First-principles data

Task: estimate the MACE-MPA-0 (machine-learned potential) result for ZrSi4C2Ge3 in Imm2.
Answer: cell volume 339.9 Å³, number of atoms in the cell 20 and volume per atom 17.00 Å³

Q: What does r²SCAN give for Cs8USn7I8O48 in C2?
A: The cell volume (Z = 2) is 2714 Å³ and the volume per atom is 18.85 Å³.

Task: estimate the rigid-ion Morse (force field) result for Sr2ZrTiO6 in I4/m.
Answer: cell volume 261.9 Å³ and number of formula units Z 2

Task: estimate the B3LYP result for BiCuOSe in P4/nmm.
Answer: cell volume (8 atoms) 146.6 Å³ and volume per atom 18.33 Å³